Computed values

Q: What does G0W0+BSE give for InVO4 (space group Cmcm)?
A: The binding energy of the first direct exciton is 1.111 eV, the E<sub>opt</sub> (first bright exciton) is 4.458 eV and the BSE refractive index at 589 nm is 2.019.

Task: estimate the HSE06+BSE result for F4 K1 Sb1 (space group #5).
Answer: binding energy of the first direct exciton 1.731 eV, E<sub>opt</sub> (first bright exciton) 4.032 eV and BSE refractive index at 589 nm 1.728